compound & space group & theory & result \\
\hline
Re$_2$NbTi & C2/m & MACE-MPA-0 (machine-learned potential) & unit cell volume 125.8 Å³; number of formula units Z 2; volume per atom 15.72 Å³ \\
Cd$_2$CuC$_{10}$N$_4$O$_8$H$_{14}$Cl$_4$ & P$\bar{1}$ & r²SCAN+rVV10 & unit cell volume 510.4 Å³; number of atoms in the cell 43 \\